Computed values

Compound	Symmetry	Case	Functional	Remark	Energy relative to the ferromagnetic start [meV per Co atom]
tetragonal ScCoC	P4₂/mmc	ferromagnetic (001) planes stacked antiferromagnetically	DFT-LDA	doubtful: it includes the strain energy of another functional's geometry	-1.47